Calculated properties

formula	symmetry	system	method	remark	result	observed
GdYCo4B4	P4/mmm	-	r2SCAN	-	magnetic moment per atom 0.00 μB/atom	-
CrSiTe3	R-3	sheet, 3 layers	r2SCAN+rVV10	-	cleaving energy 0.29 J/m^2	-
ZrNbBe4	F-43m	-	r2SCAN	-	magnetic moment per atom 0.00 μB/atom	-
half-Heusler LiMgBi	-	-	r2SCAN+rVV10	-	magnetic moment per atom 0.00 μB/atom	-
LiMgGa	P-3m1	-	r2SCAN	-	magnetic moment per atom 0.00 μB/atom	-
β-AgI3O8	-	-	HSE06	-	calculated bandgap 3.64 eV	-
CaMgZr2N4	P2/m	-	r2SCAN, of the electrons alone, at long wavelengths	-	index of refraction (n) 2.851; birefringence 0.354	-
LiHg3	Fm-3m	-	r2SCAN	-	average volume per atom 21.9 Å^3/atom	-
PrPaB4C4	P4/m	-	r2SCAN	4f moments left out; the magnetic order is undecided	magnetic moment per atom 0.09 μB/atom	-
PbGe2S3	P21/c	-	r2SCAN	-	high-frequency dielectric constant ε∞ (r2SCAN) 10.21	-
KNb(BO3)2	R-3	-	r2SCAN+rVV10	-	formation energy from the elements -2.71 eV/atom	-
CrMoBr6	P42/m	-	r2SCAN+rVV10	-	largest site-resolved magnetic moment 2.73 μB; saturation magnetic polarisation Js 0.00 T; energetic preference for ferromagnetism over the lowest-lying alternative ordering -102 meV per magnetic atom	-
SbTe	P-3m1	-	r2SCAN+rVV10	-	hyperbolic bandwidth 0.00 eV; C* value in CIELAB colour space 3; L* value 88; CIELAB a* 1; yellowness (b*) -3; integrated solar absorptance A_sol of an optically flat surface 32 %	-
NbCu4Al8	I4/mmm	-	r2SCAN	-	mass density 5.09 g cm⁻³; formation energy ΔEcp relative to the most competing phases 120 meV per atom; crystal binding energy relative to isolated atoms 4.09 eV/atom; D(EF) 0.36 per eV per atom	-
CaMoO3	Imma	-	r2SCAN	-	formation energy from the elements -2.59 eV/atom	CaMoO3 (Pnma): formation enthalpy = -1238 kJ/mol, or -2.566 eV/atom
Ag2ZnGe	F-43m	-	PET-OMat-S (machine-learned potential)	-	lowest q = 0 optical phonon frequency ν_opt (minus sign if imaginary) 58.81 cm⁻¹	-